Compound & Space group & Theory & Plasma frequency [eV] & Rms Fermi velocity [×10⁵ m/s] & Resistivity times mean free path [×10⁻¹⁶ Ω m²] & Lowest plasma frequency [eV] & Highest plasma frequency [eV] & Resistivity times mean free path along best axis [×10⁻¹⁶ Ω m²] \\
\hline
CaIn4Ga2 & P4/nbm & DFT (r2SCAN) & 4.56 & 8.36 & 21.0 & 3.34 & 5.06 & 17.4 \\